When a film of trigonal CaZn₂P₂ (0001) on monoclinic As₂Te₃ (100), lattice match 2 is calculated with r2SCAN+rVV10, the work per unit area to separate the interface into two free surfaces is 0.289 J m⁻², the shortest interatomic distance across the interface is 2.79 Å and the interfacial dipole energy is 0.254 eV.

When MnPd₂PtO₆ (Cmmm, no. 65) (under biaxial strain of +1.5% in the (001) plane, other dimensions fixed) is calculated with DFT (PBEsol) (remark: doubtful; without LO-TO splitting), the highest optical phonon frequency at Γ is 698 cm⁻¹.